DFT results

Within r²SCAN, Cs2IrCl4IBr [I4mm] is found to have an a-axis lattice constant of 7.801 angstrom, a c of 9.607 angstrom, a crystal density of 4.582 g/cm³ and a nearest-neighbor distance averaged over all atoms of 2.694 angstrom.
Within r2SCAN+rVV10, RuAgLiBr6 [P-31c] is found to have an occupation n_4d per Ag atom of 9.8, a band center ε_4d − EF of occupied Ag states of -2.94 eV, an occupation n_4d per Ru atom of 6.6, a band center ε_4d − EF of occupied Ru states of -3.07 eV, an occupation n_4p per Br atom of 5.4 and a band center ε_4p − EF of occupied Br states of -2.79 eV.